Compound & Symmetry & Method & E$_{surf}$ [J m⁻²] \\
\hline
(10-1)-oriented triclinic MgSb$_{2}$P$_{2}$O$_{10}$H$_{2}$ surface & P1 & DFT-r2SCAN & 0.44 \\